Computed values

Br2 Mn2 S1 (P-3m1, trigonal) by r2SCAN+rVV10 → total magnetic moment per atom 0.00 μB per atom
Ce1 O10 Pu4 (I4/mmm, tetragonal) by r2SCAN+U → total magnetic moment per atom 0.00 μB per atom
Mn2 Ru1 Sn1 (110) (F-43m, cubic), 8.6 Å thick layer by PBEsol (remark: doubtful) → total magnetic moment per atom 0.89 μB per atom
Co1 Ni1 S2 (P-4m2, tetragonal), uniaxial strain ∥ [100]: +1% by r2SCAN+rVV10 → total magnetic moment per atom 0.00 μB per atom